Computed values

Crystal & Symmetry & Case & Theory & Remark & Seebeck coefficient S at T = 600 K and doping concentration 1e+18 cm⁻³ [uV/K] & Seebeck coefficient S at T = 600 K and doping concentration 1e+19 cm⁻³ [uV/K] & Seebeck coefficient S at T = 600 K and doping concentration 1e+20 cm⁻³ [uV/K] & Seebeck coefficient S at T = 600 K and doping concentration 1e+21 cm⁻³ [uV/K] \\
\hline
PdSi$_{3}$P$_{2}$ & P1 & valence-band holes & r2SCAN + SOC & The undoped crystal's own electrons and holes change the coefficient by 10 μV/K or more up to 10¹⁸ per cm³ at 300 K, up to 10¹⁹ at 600 K and up to 10²⁰ at 900 K, and the second set's often at heavier doping and lower temperature too. Those values, of which some even have their sign reversed, hang on the gap, and on giving electrons and holes the same relaxation time. r2SCAN usually makes a gap too narrow. HSE06 gives these bands a gap of 0.35 eV & -1 & 114 & 199 & 81 \\
Ca$_{2}$SnTe$_{3}$ & Immm & conduction electrons & HSE06 + SOC & - & -596 & -399 & -209 & -44 \\
Sr$_{2}$AgCuO$_{4}$ & P4/mmm & valence-band holes & r2SCAN + SOC & The undoped crystal's own electrons and holes change the coefficient by 10 μV/K or more up to 10²¹ per cm³ at 300 K, up to 10²¹ at 600 K and up to 10²¹ at 900 K, and the second set's often at heavier doping and lower temperature too. Those values hang on the overlap, and on giving electrons and holes the same relaxation time. r2SCAN can close a real gap. HSE06 gives these bands no gap & 13 & 13 & 13 & 10 \\
6H-CdI$_{2}$ & P$\bar{3}$m1 & valence-band holes & r2SCAN + SOC & - & 703 & 505 & 317 & 157 \\
ScAsS3 & Pnma & electrons & HSE06 + SOC & - & -645 & -446 & -246 & -35 \\
BaMg2Bi2 & P-3m1 & electrons & r2SCAN + SOC & The undoped crystal's own electrons and holes change the coefficient by 10 μV/K or more up to 10¹⁸ per cm³ at 600 K and up to 10¹⁹ at 900 K, and the second set's often at heavier doping and lower temperature too. Those values hang on the gap, and on giving electrons and holes the same relaxation time. r2SCAN usually makes a gap too narrow. HSE06 gives these bands a gap of 0.50 eV & -496 & -421 & -231 & -78 \\
TaO(PO4) & P4/n & holes & HSE06 + SOC & - & 804 & 606 & 408 & 214 \\
MgPtO3 & R3c & holes & r2SCAN + SOC & The undoped crystal's own electrons and holes change the coefficient by 10 μV/K or more up to 10¹⁸ per cm³ at 900 K, and the second set's often at heavier doping and lower temperature too. Those values hang on the gap, and on giving electrons and holes the same relaxation time. r2SCAN usually makes a gap too narrow. HSE06 gives these bands a gap of 2.71 eV & 777 & 579 & 381 & 189 \\